Simulation summary

1. ZnAlBS4 (I-4, #82): r2SCAN meta-GGA isochoric heat capacity (50 K) 24.5 J/(mol K), isochoric heat capacity (100 K) 63.7 J/(mol K), isochoric heat capacity (200 K) 115.5 J/(mol K), isochoric heat capacity (298 K) 140.0 J/(mol K), isochoric heat capacity (600 K) 164.5 J/(mol K), isochoric heat capacity (1000 K) 170.8 J/(mol K)
2. NbCo3B2 (P6/mmm, #191): PBEsol+DMFT electronic heat capacity coefficient γ 8.964 mJ/(mol K²)
3. La3MgIn (C2/m, #12): r2SCAN meta-GGA energy above hull 76 meV/atom, cohesive energy 3.46 eV/atom, states at Fermi level 0.75 per eV per atom, unenhanced Sommerfeld coefficient 8.85 mJ/(mol K²), density 5.67 g/cm³
4. CaY4Bi5 (Immm): r2SCAN+rVV10 energy above hull 25 meV/atom, cohesive energy 4.31 eV/atom, states at Fermi level 0.24 per eV per atom, unenhanced Sommerfeld coefficient 5.8 mJ/(mol K²), density 7.57 g/cm³, formation energy with spin-orbit coupling -1.076 eV/atom
5. CrRhTaO6 (P42nm, #102): r2SCAN+U energy above hull 38 meV/atom, states at Fermi level 0.09 per eV per atom, unenhanced Sommerfeld coefficient 1.80 mJ/(mol K²), density 7.46 g/cm³, formation energy with spin-orbit coupling -2.230 eV/atom
6. Cu2InAlSe2S2 (C2, #5): r2SCAN meta-GGA vibrational entropy (50 K) 35.2 J/(mol K), vibrational entropy (100 K) 96.8 J/(mol K), vibrational entropy (200 K) 196.0 J/(mol K), vibrational entropy (298 K) 266.4 J/(mol K), vibrational entropy (600 K) 399.2 J/(mol K), vibrational entropy (1000 K) 500.0 J/(mol K)
7. Ta4Ni3PtB4 (Pm, #6), double counting: fixed, bands: r2scan, kelvin: 600: r2SCAN+DMFT at 600 K with a fixed double counting magnetic ions' share of the states at the poorer edge of the gap by DMFT, taken as 0 if there is no gap or a wide band sets it 0.00 %, electronic heat capacity coefficient by DMFT 2 mJ/(mol K²)
8. Sr6RhSb2 (P-62m, #189): r2SCAN+rVV10 energy above hull 57 meV/atom, cohesive energy 3.30 eV/atom, states at Fermi level 0.57 per eV per atom, unenhanced Sommerfeld coefficient 12.06 mJ/(mol K²), density 4.64 g/cm³
9. Ca18Mg5PtO24 (P-1, #2): r2SCAN, harmonic ratio of the lowest phonon gap's upper edge to its lower (1 if there is no gap) by r2SCAN 1, zero-point energy by r2SCAN 56.5 meV per atom, vibrational entropy at 298 K by r2SCAN 960 J/(mol K)
10. Y5Sb4Se (Immm): r2SCAN+rVV10 energy above hull 4 meV/atom, cohesive energy 5.11 eV/atom, states at Fermi level 0.22 per eV per atom, unenhanced Sommerfeld coefficient 5.2 mJ/(mol K²), density 5.91 g/cm³, formation energy with spin-orbit coupling -1.547 eV/atom
11. Ti2In5, (100)-cut slab, roughly 10 angstroms thick: PBEsol+DMFT electronic heat capacity coefficient γ 21.616 mJ/(mol K²)
12. Ti3PdN (Pm-3m, #221): r2SCAN meta-GGA energy above hull 15 meV/atom, cohesive energy 5.70 eV/atom, states at Fermi level 0.43 per eV per atom, unenhanced Sommerfeld coefficient 5.05 mJ/(mol K²), density 6.40 g/cm³
13. YTiGe3 (P63/mmc, #194): r2SCAN meta-GGA energy above hull 34 meV/atom, cohesive energy 4.73 eV/atom, states at Fermi level 0.24 per eV per atom, unenhanced Sommerfeld coefficient 2.90 mJ/(mol K²), density 6.11 g/cm³
14. normal spinel MgGa2O4: r2SCAN, quasi-harmonic to first order, at constant pressure, with the electrons' part, if any heat capacity at constant pressure at 300 K by r2SCAN 130.2 J/(mol K)
15. Sc3RhGa2 (P4/mmm, #123): PBEsol+DMFT electronic heat capacity coefficient γ 6.054 mJ/(mol K²)
16. Ho(OH)3 (P63/m, #176): r2SCAN meta-GGA isochoric heat capacity (50 K) 14.0 J/(mol K), isochoric heat capacity (100 K) 39.9 J/(mol K), isochoric heat capacity (200 K) 83.3 J/(mol K), isochoric heat capacity (298 K) 108.5 J/(mol K), isochoric heat capacity (600 K) 136.5 J/(mol K), isochoric heat capacity (1000 K) 147.7 J/(mol K)
17. BaLaRu2Ge2 (P4mm, #99): PBEsol+DMFT electronic heat capacity coefficient γ 8.754 mJ/(mol K²)
18. Fe2Ni3 (Fdd2, #43): r2SCAN meta-GGA energy above hull 95 meV/atom, cohesive energy 4.68 eV/atom, states at Fermi level 0.60 per eV per atom, unenhanced Sommerfeld coefficient 7.15 mJ/(mol K²), density 8.52 g/cm³
19. V4AgS8(001) (I-4m2, #119), film 4.8 angstroms in thickness: PBEsol+DMFT electronic heat capacity coefficient γ 152.5 mJ/(mol K²)
20. Nb2V2GeSi (P4mm, #99): r2SCAN meta-GGA energy above hull 26 meV/atom, cohesive energy 5.73 eV/atom, states at Fermi level 0.41 per eV per atom, unenhanced Sommerfeld coefficient 5.82 mJ/(mol K²), density 7.17 g/cm³
21. LaY2H6 (I4/mmm, #139): r2SCAN, harmonic, at constant volume harmonic heat capacity at 298 K by r2SCAN 103.5 J/(mol K)
22. Tl2Te3 (C2/c): r2SCAN, harmonic ratio of the lowest phonon gap's upper edge to its lower (1 if there is no gap) by r2SCAN 1.32, zero-point energy by r2SCAN 11.2 meV per atom, vibrational entropy at 298 K by r2SCAN 304.0 J/(mol K)
23. Pd4Ga (Fdd2, #43): r2SCAN meta-GGA energy above hull 69 meV/atom, cohesive energy 4.19 eV/atom, states at Fermi level 0.46 per eV per atom, unenhanced Sommerfeld coefficient 5.40 mJ/(mol K²), density 11.03 g/cm³
24. SmTiGe (I4/mmm, #139): r2SCAN meta-GGA energy above hull 0.0 meV/atom, states at Fermi level 0.41 per eV per atom, unenhanced Sommerfeld coefficient 2.88 mJ/(mol K²), density 6.80 g/cm³, net moment without 4f moments 1.96 μB per formula unit